Simulation summary

Calculations on Sr2Au3Sn (R-3m) with r²SCAN yield a cell volume V (hexagonal axes, 18 atoms) of 434.6 Å³.

With GGA-PBEsol, we obtain for MnSiO3 (R-3) a cell volume (hexagonal axes, 30 atoms) of 282.2 Å³ and a volume per atom of 9.407 Å³.